DFT results

Within MACE-MPA-0 (machine-learned potential), Al3Ga3PAs2Sb3 in Cm is found to have a cell volume V (24 atoms) of 624.7 Å³. Within PBEsol, RuNiSi2 in P4/mmm is found to have a cell volume (Z = 1) of 46.73 Å³. Within r²SCAN, CuMoO4 in P-1 is found to have a cell volume V of 306.7 Å³ and a number of atoms in the cell of 24. hexagonal MoP was studied in r²SCAN+rVV10, where its volume of the unit cell equals 28.69 Å³ and its number of atoms in the cell equals 2. Within r²SCAN+D3(BJ), Sb2SSe2 in C2/m is found to have a unit cell volume (Z = 2) of 260.9 Å³. Within PBE, Ge3Si in P-4m2 is found to have a unit cell volume of 91.90 Å³ and a number of formula units Z of 1. In1 N5 Y4 in P4/mmm, no. 123 was studied in r²SCAN, where its volume of the conventional unit cell (Z = 1) equals 169.4 Å³. Within SevenNet-l3i5 (machine-learned potential), As3 Cd8 P3 Rb2 in P2/m, no. 10 is found to have a unit cell volume of 439.6 Å³ and a number of formula units Z of 1. Within r²SCAN, YScZr2P4 in P2/m is found to have a unit-cell volume of 156.3 Å³ and a number of formula units Z of 1. Within r²SCAN, B1 O4 Sb1 in I41/amd, no. 141 is found to have a conventional cell volume of 215.5 Å³, a number of formula units Z of 4 and a volume per atom of 8.980 Å³. B4 Co7 Rh1 Zn4 in P1, no. 1 was studied in PET-OMat-S (machine-learned potential), where its unit cell volume (Z = 1) equals 166.5 Å³. O6 Pt1 Sr2 Zr1 in I4/m, no. 87 was studied in PBEsol, where its cell volume (Z = 2) equals 257.6 Å³ and its volume per atom equals 12.88 Å³. hcp Al in P63/mmc was studied in PET-OMat-S (machine-learned potential), where its volume of the conventional unit cell (2 atoms) equals 33.02 Å³. Within LDA, LaNiGe2 in R-3m is found to have a unit cell volume (hexagonal axes, Z = 3) of 222.0 Å³. Within r²SCAN, Al1 La1 Mg1 Y1 in F-43m, no. 216 is found to have a unit cell volume (16 atoms) of 432.4 Å³. Within r²SCAN+U, NbMoF6 in P4/mmm is found to have a unit cell volume of 140.4 Å³, a number of formula units Z of 1 and a volume per atom of 17.55 Å³. Within r²SCAN, Bi1 F7 Ga1 Rb1 in P-1, no. 2 is found to have a conventional cell volume of 313.2 Å³ and a number of atoms in the cell of 20. Within PBE+D3(BJ), Mo1 Te4 W1 in Pmn21, no. 31 is found to have a conventional cell volume of 293.8 Å³ and a number of formula units Z of 2. Cu1 Ga1 Ni1 Pd1 in F-43m, no. 216 was studied in r²SCAN, where its volume of the unit cell (Z = 4) equals 201.6 Å³. Within PBEsol, MnOsCo6Ga4 in I4/mmm is found to have a conventional cell volume (24 atoms) of 273.8 Å³. La15AgCu16O48 in Cm was studied in r²SCAN+U, where its unit-cell volume equals 1864 Å³ and its number of atoms in the cell equals 160. Within r²SCAN, Co1 Cr1 F6 Rb1 in P312, no. 149 is found to have a volume of the unit cell of 146.6 Å³ and a number of atoms in the cell of 9. cubic LaAlO3 in Pm-3m, no. 221 was studied in PBEsol+D3(BJ), where its volume of the unit cell equals 52.95 Å³, its number of atoms in the cell equals 5 and its volume per atom equals 10.59 Å³. Within r²SCAN, Cu1 O4 S1 in Cmcm, no. 63 is found to have a cell volume (Z = 4) of 265.9 Å³.